At the PET-MAD-S 1.6 (machine-learned potential) level, Al1 B3 N3 Sb1 (Pm) shows an incompressibility of 62 GPa.
According to r2SCAN+rVV10, Ag2 Al1 Se4 Te1 (P1) has an incompressibility of 23 GPa.
At the r2SCAN meta-GGA level, Ag1 Al2 Ca1 Zn2 (P-3m1) shows an incompressibility of 63 GPa.
According to r2SCAN meta-GGA, Al4 Hf1 Zr1 (F-43m) has an incompressibility of 125 GPa.
At the r2SCAN meta-GGA level, lithium orthovanadate (Li3VO4) (I-43m) shows an incompressibility of 101 GPa.
At the PET-OMat-S (machine-learned potential) level, Y4Cu2ZnGa (R-3m) shows an incompressibility of 63 GPa.
According to r2SCAN+rVV10, Bi2 S6 Sr5 Te2 (P-3m1) has an incompressibility of 40 GPa.
According to r2SCAN meta-GGA, Ba5 Pd4 S1 (Immm) has an incompressibility of 35 GPa.